MGGAC predicts that La6IrO12 (R-3, rhombohedral) (uniaxial strain ∥ [0001]: +2.4%) has a net magnetic moment μ of 0.05 μB/atom. hybrid DFT (HSE06) predicts that Mg2SbN3 (C2/m) has a net magnetic moment μ of 0.00 μB/atom. r²SCAN+D4 gives mercury selenide (HgSe) (C2/c, monoclinic) a net magnetic moment μ of 0.00 μB/atom. r²SCAN+rVV10 gives AuGeTe (P3m1) a net magnetic moment μ of 0.00 μB/atom. HSE06+D3 gives SnGeS3 (P21/c) a net magnetic moment μ of 0.00 μB/atom. DFT (r2SCAN) gives BaAlSn3 (R-3m, rhombohedral) a net magnetic moment μ of 0.00 μB/atom. r²SCAN+rVV10 predicts that Rb4Ce3ScTe8 (R-3m, rhombohedral) has a net magnetic moment μ of 0.00 μB/atom. DFT (r2SCAN) gives Ca3AgO4 (Pm-3m, cubic) a net magnetic moment μ of 0.00 μB/atom.